Calculated properties

ZnMoSe4 (P2/c)
functional: OFR2
conventional cell volume (12 atoms): 262.0 Å³

KNa2BN2 (I4/mmm, No. 139)
functional: r2SCAN+rVV10
conventional cell volume: 179.3 Å³
number of atoms in the cell: 12

SrMg2Bi2 (P-3m1, No. 164)
functional: GGA-PBE
conventional cell volume: 163.5 Å³
number of atoms in the cell: 5
volume per atom: 32.69 Å³

TlTaSe3 (Pnma, No. 62)
functional: GGA-PBEsol
conventional cell volume (20 atoms): 499.6 Å³

Nb2ZrCN2 (P3m1)
functional: r2SCAN+SOC
conventional cell volume (Z = 1): 68.31 Å³

BaZrP2O8 (P-3m1)
functional: GGA-PBEsol
conventional cell volume (12 atoms): 179.3 Å³

T2-MgAl2C2
functional: LAK
conventional cell volume: 56.57 Å³
number of formula units Z: 1

Na3Bi2(BO3)3 (P21/c, No. 14)
functional: r2SCANh
conventional cell volume (68 atoms): 865.0 Å³
volume per atom: 12.72 Å³

MgPb2SnS4 (P2/m, No. 10)
functional: r2SCAN+rVV10
conventional cell volume: 188.3 Å³
number of atoms in the cell: 8

gallium arsenide (GaAs)
functional: GGA-PBE
conventional cell volume (8 atoms): 189.8 Å³

B20 rhodium germanide
functional: SevenNet-0 (machine-learned potential)
conventional cell volume (Z = 4): 120.5 Å³

Cs9AlTe2F8 (P-3m1, No. 164)
functional: HSE
conventional cell volume: 611.2 Å³
number of atoms in the cell: 20

ThNbN3 (R3c, No. 161)
functional: r²SCAN
conventional cell volume (hexagonal axes): 402.3 Å³
number of atoms in the cell: 30

Cs2PdI6 (I4/mmm, No. 139)
functional: vdW-DF-C09
conventional cell volume (18 atoms): 683.5 Å³

NbV2Mo (F-43m, No. 216)
functional: PET-OMAD-S (machine-learned potential)
conventional cell volume: 234.8 Å³
number of atoms in the cell: 16
volume per atom: 14.67 Å³

Ba2Sr2Ta2O9 (P-3m1, No. 164)
functional: r2SCANh
conventional cell volume (15 atoms): 228.6 Å³

Hf3NbN4 (C2/c, No. 15)
functional: PET-OMat-S (machine-learned potential)
conventional cell volume: 368.8 Å³
number of atoms in the cell: 32

NaSbCrO4 (P4322)
functional: PBE+U
conventional cell volume (28 atoms): 357.8 Å³
volume per atom: 12.78 Å³

CuSnBi (F-43m, No. 216)
functional: GGA-PBEsol
conventional cell volume: 284.4 Å³
number of atoms in the cell: 12

BaAlAs2O8 (P-3m1, No. 164)
functional: GGA-PBEsol
conventional cell volume (Z = 1): 176.9 Å³

antimony tribromide (SbBr3) (P-31m, No. 162)
functional: DFT-LDA
conventional cell volume: 252.7 Å³
number of formula units Z: 2

cadmium telluride (CdTe)
functional: r²SCAN
conventional cell volume (8 atoms): 279.6 Å³

NbVW2 (Fm-3m, No. 225)
functional: OFR2
conventional cell volume: 247.2 Å³
number of formula units Z: 4

thallous phosphate (Tl3PO4) (P63, No. 173)
functional: r2SCAN+rVV10
conventional cell volume (16 atoms): 297.4 Å³